DFT results

AM05 predicts that CuRh2W [Pmmm, no. 47] has a unit cell volume (Z = 1) of 54.01 Å³.

AM05 predicts that CNa6Se [R-3m, no. 166] has a unit cell volume (hexagonal axes) of 645.7 Å³, a number of atoms in the cell of 24 and a volume per atom of 26.90 Å³.

LDA predicts that CuEuO4Sr [I4mm, no. 107] has a unit cell volume of 167.1 Å³ and a number of formula units Z of 2.

SevenNet-l3i5 (machine-learned potential) predicts that CuLi2 [I4/mmm, no. 139] has a unit cell volume (Z = 2) of 95.75 Å³ and a volume per atom of 15.96 Å³.

r2SCAN+rVV10 gives Ba2BrLuS3 [P4/nmm, no. 129] a unit cell volume (14 atoms) of 417.9 Å³.

LDA predicts that AlB2-type chromium diboride [P6/mmm, no. 191] has a unit cell volume of 21.51 Å³ and a number of formula units Z of 1.

MACE-MPA-0 (machine-learned potential) gives CK [Immm, no. 71] a unit cell volume of 211.9 Å³ and a number of atoms in the cell of 8.

r2SCAN+D3(BJ) predicts that C12H12I4CuN2 [P-1, no. 2] has a unit cell volume (31 atoms) of 420.5 Å³.

LAK predicts that BaIn2O4 [P2_1/c, no. 14] has a unit cell volume (Z = 8) of 854.6 Å³.

r²SCAN predicts that AlIn3S6 [I4_1/amd, no. 141] has a unit cell volume of 1806 Å³ and a number of formula units Z of 8.

rev-vdW-DF2 predicts that InSnTe [R-3m, no. 166] has a unit cell volume (hexagonal axes) of 661.7 Å³ and a number of formula units Z of 6.

PET-OMat-S+D3(BJ) (machine-learned potential) gives MgCd2Zn5Se8 [P3m1] a unit cell volume of 392.3 Å³ and a number of atoms in the cell of 16.